Ruddlesden-Popper dibarium stannate (I4/mmm)
functional: r2SCAN
energy of formation: -2.58 eV/atom

GeAs (R3m)
functional: rev-vdW-DF2
energy of formation: -0.01 eV/atom

MgCdO2 (I-42d)
functional: r2SCAN
energy of formation: -2.00 eV/atom

LaAuGe (P63mc)
functional: r2SCAN
energy of formation: -0.98 eV/atom

Ac2MgN2I2 (I4/mmm)
functional: r2SCAN+rVV10
energy of formation: -1.55 eV/atom

SrAg4Zn (P-6m2)
functional: SevenNet-0 (machine-learned potential)
energy of formation: -0.20 eV/atom

La4PtSeS2 (P2/m)
functional: r2SCAN+rVV10
energy of formation: -2.06 eV/atom

ThPbSb (P4/nmm)
functional: r2SCAN+rVV10
energy of formation: -0.70 eV/atom

CePuI4 (Imma)
functional: r2SCAN+U
energy of formation: -1.53 eV/atom

BaLa2NbN4 (Cmcm)
functional: r2SCAN
energy of formation: -1.32 eV/atom

Ta4CP2N (P-3m1)
functional: PBEsol
energy of formation: -0.86 eV/atom

cubic perovskite strontium metagermanate
functional: rVV10
energy of formation: -2.34 eV/atom

HfTaW2Si4 (Pmmm)
functional: PBEsol
energy of formation: -0.15 eV/atom

BeGeP2 (I-42d)
functional: optB86b-vdW
energy of formation: -0.31 eV/atom

MgLaGe2 (P4/mmm)
functional: rev-vdW-DF2
energy of formation: -0.51 eV/atom

C14H24Ge2 (C2/m)
functional: r2SCAN+D3(BJ)
energy of formation: -0.09 eV/atom

Cu4STe3 (P4mm)
functional: vdW-DF-cx
remark: doubtful: it includes the strain energy of another functional's geometry
energy of formation: 0.03 eV/atom

La2NiCuBi4 (P-4m2)
functional: r2SCAN+rVV10
energy of formation: -0.64 eV/atom

SrNiSi2 (R-3m)
functional: PBEsol
energy of formation: -0.61 eV/atom

Zr4CoAg (P4/mmm)
functional: r2SCAN
energy of formation: -0.15 eV/atom

LaZnAlGaGe (P4mm), 2 + 2 superlattice
functional: r2SCAN
energy of formation: -0.50 eV/atom

PbCu11Zn6AlGe5Se24 (P1)
functional: HSE06
energy of formation: -0.49 eV/atom

La3In5O12 (Ia-3d)
functional: r2SCAN
energy of formation: -2.52 eV/atom

RbIn3I4 (Cmmm)
functional: WC
energy of formation: -0.80 eV/atom

Mg4TaNbN6 (Cm)
functional: r2SCAN
energy of formation: -1.23 eV/atom

Ca2TiRuO6 (P21/c)
functional: r2SCAN
energy of formation: -2.76 eV/atom

V3S4Se2 (P3m1)
functional: LAK
remark: doubtful: it includes the strain energy of another functional's geometry
energy of formation: -0.91 eV/atom

Ge2OF2 (P42/nmc)
functional: r2SCAN
remark: doubtful: it relaxed to a cell whose proportions differ from the given one's by over 8%
energy of formation: -1.73 eV/atom

AgIn3SbAsSe2 (Pmm2), 1 + 1 superlattice
functional: r2SCAN+rVV10
remark: doubtful: it includes the strain energy of another functional's geometry
energy of formation: -0.36 eV/atom

RhIrAsO6 (P-31c)
functional: r2SCAN
energy of formation: -0.99 eV/atom

TlCu2O2 (Imma)
functional: r2SCAN+U
energy of formation: -0.72 eV/atom

PtAuBi2 (P-3m1)
functional: MS2
energy of formation: -0.19 eV/atom